- TaRh2Ni in I4/mmm, neutral Ni vacancy, 32-atom cell: DFT (PBEsol) D(E) averaged from about 0.4 eV below to about 0.4 eV above E<sub>F</sub> 0.977 states/eV per atom
- Ag4CuIn in Cm, neutral Cu-on-Ag antisite (next to 8 Ag and 4 In), 36-atom cell: WC D(E) averaged from about 0.4 eV below to about 0.4 eV above E<sub>F</sub> 0.290 states/eV per atom
- Ag<sub>7</sub>Au<sub>2</sub>Cu in Pm: DFT (PBEsol) D(E) averaged from about 0.4 eV below to about 0.4 eV above E<sub>F</sub> 0.258 states/eV per atom, maximum zone-centre phonon frequency ω<sub>max</sub> of the modelled cell 182.3 1/cm
- La<sub>4</sub>SbP<sub>2</sub>Se in P2/m, P-site As (site 1 of 2), substitution level 1/8: DFT (PBEsol) D(E) averaged from about 0.4 eV below to about 0.4 eV above E<sub>F</sub> 0.313 states/eV per atom
- PtAu<sub>3</sub>Al<sub>8</sub> in Pm-3m: LAK (remark: doubtful) D(E) averaged from about 0.4 eV below to about 0.4 eV above E<sub>F</sub> 0.376 states/eV per atom, ΔE<sub>mix</sub> vs. Fm-3m AuAl<sub>2</sub> and Fm-3m PtAl<sub>2</sub> 0.634 meV per atom
- Sc<sub>4</sub>IrCo<sub>2</sub> in R-3m: DFT-LDA D(E) averaged from about 0.4 eV below to about 0.4 eV above E<sub>F</sub> 0.627 states/eV per atom
- Zr<sub>2</sub>Pt<sub>4</sub>S<sub>6</sub>AsSe<sub>5</sub> in P3m1, intermediate pair: GFN1-xTB (tight binding) D(E) averaged from about 0.4 eV below to about 0.4 eV above E<sub>F</sub> 0.345 states/eV per atom
- Hf6SnBi2 in P-6: DFT (PBEsol) D(E) averaged from about 0.4 eV below to about 0.4 eV above E<sub>F</sub> 0.707 states/eV per atom, total energy with respect to the P-62m configuration with 50% unlike-atom pairs 28.98 meV per atom
- Y<sub>6</sub>As<sub>2</sub>PTe<sub>3</sub> in P-1, Te-site Cl (site 2 of 2), substitution level 1/9: DFT-LDA D(E) averaged from about 0.4 eV below to about 0.4 eV above E<sub>F</sub> 0.372 states/eV per atom
- Ni3Ti-type TiPt<sub>3</sub>, Ti-site Sn (site 2 of 2), substitution level 1/8: HISS (remark: doubtful: the average over energy may be far from the value at the Fermi level itself, and can even change the other way) D(E) averaged from about 0.4 eV below to about 0.4 eV above E<sub>F</sub> 0.234 states/eV per atom
- Ru<sub>6</sub>Al<sub>4</sub>SiGe in C2/m: DFT (PBEsol) D(E) averaged from about 0.4 eV below to about 0.4 eV above E<sub>F</sub> 0.564 states/eV per atom
- WPt<sub>2</sub> in Immm, W-site Bi, substitution level 1/9: DFT (PBEsol) D(E) averaged from about 0.4 eV below to about 0.4 eV above E<sub>F</sub> 0.529 states/eV per atom
- U<sub>2</sub>Co<sub>3</sub>Al in P6<sub>3</sub>/mmc: DFT (PBEsol) D(E) averaged from about 0.4 eV below to about 0.4 eV above E<sub>F</sub> 1.592 states/eV per atom
- WRuCu<sub>2</sub>Al<sub>6</sub> in C2, Cu-site Fe (14-fold site), substitution level 1/6: HSE06 hybrid DFT D(E) averaged from about 0.4 eV below to about 0.4 eV above E<sub>F</sub> 0.335 states/eV per atom
- Hf2NbCr2C5 in R3m, neutral Nb-on-Hf antisite (site 1 of 2), 40-atom cell: DFT (PBEsol) (remark: doubtful) D(E) averaged from about 0.4 eV below to about 0.4 eV above E<sub>F</sub> 0.448 states/eV per atom, spin polarization near the Fermi level -4.09 %, largest local magnetic moment (spin contribution) 1.452 Bohr magnetons
- Pd<sub>2</sub>Ag<sub>7</sub> in P-31m: r2SCAN+D3(BJ)-ATM+SOC (remark: doubtful) D(E) averaged from about 0.4 eV below to about 0.4 eV above E<sub>F</sub> 0.340 states/eV per atom
- Ni<sub>5</sub>In in Cmmm, ferromagnetic: WC D(E) averaged from about 0.4 eV below to about 0.4 eV above E<sub>F</sub> 1.389 states/eV per atom, spin polarization near the Fermi level -28.31 %, largest local magnetic moment (spin contribution) 0.317 Bohr magnetons
- ZrTi3Pt4Si4 in Pm, Ta substituting for Ti (site 1 of 3), 1 in 6: r2SCAN meta-GGA D(E) averaged from about 0.4 eV below to about 0.4 eV above E<sub>F</sub> 0.421 states/eV per atom
- MgRh<sub>3</sub>B in Pm-3m, neutral B vacancy, periodic cell with 35 atoms: r2SCAN meta-GGA D(E) averaged from about 0.4 eV below to about 0.4 eV above E<sub>F</sub> 0.814 states/eV per atom
- Pd<sub>7</sub>CuP<sub>2</sub> in Fmmm, Pd-site Au (12-fold site), substitution level 1/21: r2SCAN+rVV10 D(E) averaged from about 0.4 eV below to about 0.4 eV above E<sub>F</sub> 0.440 states/eV per atom
- SnCd<sub>5</sub>S<sub>2</sub>Te<sub>4</sub> in Cm, in the unit cell of SnGe<sub>5</sub>S<sub>2</sub>Te<sub>4</sub>: TASK D(E) averaged from about 0.4 eV below to about 0.4 eV above E<sub>F</sub> 0.095 states/eV per atom
- Ba<sub>2</sub>TaNbO<sub>6</sub> in P4/mmm, superlattice, 1/1 stacking: r2SCAN meta-GGA D(E) averaged from about 0.4 eV below to about 0.4 eV above E<sub>F</sub> 0.249 states/eV per atom
- TaCu6Al5 in Cmmm, +2.4% biaxial strain in the (001) plane, other dimensions held: r2SCAN meta-GGA D(E) averaged from about 0.4 eV below to about 0.4 eV above E<sub>F</sub> 0.379 states/eV per atom, strain-induced change in total energy 12.95 meV per atom, ⟨σ<sub>∥</sub>⟩ (tension positive) 6.095 GPa
- Au<sub>8</sub>SeF<sub>6</sub> in R-3: DFT-LDA D(E) averaged from about 0.4 eV below to about 0.4 eV above E<sub>F</sub> 0.328 states/eV per atom